DFT results

crystal, symmetry, theory, E_f [eV per atom]
Ca2In2Ga, C2/m, DFT (r2SCAN), -0.6